DFT results

CHGNet 0.3.0 (machine-learned potential) run on Np (space group P4/nmm, no. 129), +3% equibiaxial strain in (001) (remark: doubtful: it relaxed to a cell whose proportions differ from the given one's by over 8%; without LO-TO splitting) finished: highest phonon wavenumber at q = 0 (without LO–TO splitting) = 148 cm⁻¹
HSE06+D3 run on Ti3TeO5 (space group P31m, no. 157) (remark: without LO-TO splitting) finished: highest phonon wavenumber at q = 0 (without LO–TO splitting) = 655 cm⁻¹